Computed values

At the r2SCAN+rVV10 level, Rh(001) on YTaO4(−111) (M′-fergusonite structure) (remark: this method failed a lab check: a work of adhesion's change between two substrates) shows a work of separation of 1.24 J/m², a work of adhesion (at most twice the metal's surface energy) of 1.24 J/m² and a contact angle of 127 degrees.

At the LAK level, GaInAg₂Pt₄ [#123] (+2% biaxial strain in the (001) plane) shows a density of states within about 0.4 eV of the Fermi level of 0.265 states/eV per atom.

According to r2SCAN+rVV10, Ti₅S₈ [#8] has a density of 3.50 g/cm³.

At the r²SCAN level, GaPt₄Sb [#123] shows a quadrupole coupling size (Sb) of 88.3 MHz and a highest NQR line (Sb) of 26.5 MHz.

According to r²SCAN, MgLiNa₂B₆C₆ [#146] has a shear modulus of 85 GPa and a Young's modulus of 213 GPa.

At the HSE06 level, the Al–Li complex (Al_Zn–Li_Zn) in zinc-blende ZnSe (remark: shallow levels aren't counted) shows an only stable charge of 0 e.

According to r²SCAN, a vacancy of O next to a vacancy of O in cubic Sc2O3 [Ia-3] has a transition level above valence band (+4/+3) of 2.23 eV, a transition level above valence band (+3/+2) of 2.46 eV, a transition level above valence band (+2/+1) of 2.95 eV, a transition level above valence band (+1/0) of 3.65 eV and a transition level above valence band (0/-1) of 4.35 eV.

At the PET-OMAD-S (machine-learned potential) level, Cl on the Te site (site 4 of 4) in Zn₅Hg₃S₄Te₄ [#6] (1 in 8) shows a substitution energy of -0.4 eV.